Calculated properties

DFT-r2SCAN run on PrCuIn (P-62m), (11-21) surface, ending in half a plane of CuIn over 2 Cu and, on the other side, ending in half a plane of CuIn over Pr finished: average surface energy = 1.10 J/m2, tensile surface stress averaged over both faces and all in-plane directions = 1.0 N/m
DFT-r2SCAN run on NbRhSb (F-43m), (100) surface, ending in Rh over NbSb and, on the other side, ending in NbSb over Rh finished: average surface energy = 1.33 J/m2, tensile surface stress averaged over both faces and all in-plane directions = -0.2 N/m
DFT-r2SCAN run on (11-22)-oriented BBaFO3Zn surface (P-6, no. 174), terminated by O over O and BaZnBF and, on the other side, terminated by O over BaZnBF finished: average surface energy = 0.83 J/m2, position of filled surface states above the valence band edge = 0.39 eV, energy of the lowest unoccupied surface state below the CBM = 0.15 eV, tensile surface stress averaged over both faces and all in-plane directions = 0.0 N/m
DFT-r2SCAN run on (10-10)-oriented C3NTa6 surface (R3, no. 146), terminated by Ta2C (out of C3NTa6) over C3NTa6 and, on the other side, terminated by Ta4C2N (out of C3NTa6) over C3NTa6 finished: average surface energy = 3.39 J/m2, tensile surface stress averaged over both faces and all in-plane directions = 0.5 N/m